Calculated properties

Calculations on Mn2CoAl (P4mm) with r²SCAN yield a states at the Fermi level per eV per atom of its element (Mn 3d) of 0.64, a states at the Fermi level per eV per atom of its element (Co 3d) of 0.25 and a states at the Fermi level per eV per atom of its element (Al 3p) of 0.16.

Calculations on La2NiCu (Amm2) with r²SCAN yield a states at the Fermi level per eV per atom of its element (La 5d) of 1.27, a states at the Fermi level per eV per atom of its element (La 4f) of 0.11, a states at the Fermi level per eV per atom of its element (Ni 3d) of 0.35 and a states at the Fermi level per eV per atom of its element (Cu 3d) of 0.10.

With r²SCAN, we obtain for Hf3Zr2Sn (Cmmm) a states at the Fermi level per eV per atom of its element (Hf 5d) of 0.67, a states at the Fermi level per eV per atom of its element (Zr 4d) of 0.64, a states at the Fermi level per eV per atom of its element (Sn 5s) of 0.012 and a states at the Fermi level per eV per atom of its element (Sn 5p) of 0.21.

Calculations on Y4AgIn (P4/mmm, #123) with r²SCAN yield a states at the Fermi level per eV per atom of its element (Y 4d) of 0.74, a states at the Fermi level per eV per atom of its element (Ag 4d) of 0.058, a states at the Fermi level per eV per atom of its element (In 5s) of 0.030 and a states at the Fermi level per eV per atom of its element (In 5p) of 0.33.

With r²SCAN, we obtain for Nb2Co3B2 (C2/m, #12) a states at the Fermi level per eV per atom of its element (Nb 4d) of 0.53, a states at the Fermi level per eV per atom of its element (Co 3d) of 0.82 and a states at the Fermi level per eV per atom of its element (B 2p) of 0.17.

With r²SCAN, we obtain for TiCr2Si6 (C222) a states at the Fermi level per eV per atom of its element (Ti 3d) of 0.47, a states at the Fermi level per eV per atom of its element (Cr 3d) of 0.67 and a states at the Fermi level per eV per atom of its element (Si 3p) of 0.051.

Calculations on V2FeIr9 (P4/mmm) with r²SCAN yield a states at the Fermi level per eV per atom of its element (V 3d) of 0.57, a states at the Fermi level per eV per atom of its element (Fe 3d) of 0.51 and a states at the Fermi level per eV per atom of its element (Ir 5d) of 0.58.

With r²SCAN, we obtain for Ta3V4Sn (P4/mmm, #123) a states at the Fermi level per eV per atom of its element (Ta 5d) of 0.44, a states at the Fermi level per eV per atom of its element (V 3d) of 0.76, a states at the Fermi level per eV per atom of its element (Sn 5s) of 0.016 and a states at the Fermi level per eV per atom of its element (Sn 5p) of 0.074.